compound & symmetry & case & method & harmonic heat capacity at 298 K by a learned potential [J/(mol K)] & experimental value \\
\hline
Sc3TiB8 & P6/mmm, no. 191 & element: Ti & a learned potential, harmonic, at constant volume, without any electrons' part, on a structure that the potential relaxed and DFT didn't & 186 & - \\
LaScHfO5 & Pnma, no. 62 & - & PET-MAD, harmonic, at constant volume, on a structure that the potential relaxed and DFT didn't & 157.6 & - \\
Gd2GaSbO7 & Imma, no. 74 & - & a learned potential, harmonic, at constant volume, on a structure that the potential relaxed and DFT didn't & 210 & - \\
TeO2 & P2_1/c, no. 14 & - & a learned potential, harmonic, at constant volume, without any electrons' part, on a structure that the potential relaxed and DFT didn't & 57.9 & TeO2 (tetragonal, P41212): heat capacity 64.06 J/(mol K) (298 K) \\
Bi3Fe2GaO9 & Cc, no. 9 & - & a learned potential, harmonic, at constant volume, without any electrons' part, on a structure that the potential relaxed and DFT didn't & 303 & - \\
Rb2(NH2)Cl & P21/m & - & a learned potential, harmonic, at constant volume, without any electrons' part, on a structure that the potential relaxed and DFT didn't & 112.8 & - \\
Mn3SiC & Cmcm & - & a learned potential, harmonic, at constant volume, without any electrons' part, on a structure that the potential relaxed and DFT didn't & 101.5 & - \\
SrZrGeO5 & C2/c & - & a learned potential, harmonic, at constant volume, on a structure that the potential relaxed and DFT didn't & 151.2 & - \\
Na9RhSi6O18 & R3c, no. 161 & - & a learned potential, harmonic, at constant volume, on a structure that the potential relaxed and DFT didn't & 598 & - \\
MgAlPO & Pnma, no. 62 & - & PET-MAD, harmonic, at constant volume, on a structure that the potential relaxed and DFT didn't & 79.2 & - \\
anti-bixbyite Be3N2 & - & - & a learned potential, harmonic, at constant volume, without any electrons' part, on a structure that the potential relaxed and DFT didn't & 61.0 & heat capacity 67.2 J/(mol K) (α, Mn2O3 type) \\
Sr2Al2O5 & P-1, no. 2 & - & PET-MAD, harmonic, at constant volume, on a structure that the potential relaxed and DFT didn't & 166.5 & - \\